Calculations on rhombohedral Pa3LiK4S8 (R-3m, no. 166) with hybrid DFT (HSE06) yield a calculated band gap in one spin channel of 3.47 eV.